DFT results

formula  symmetry  functional  volume [Å³/atom]
NbMoN2  Imm2  r2SCAN  10
Mn4FeIr3N  P4/mmm  r2SCAN  13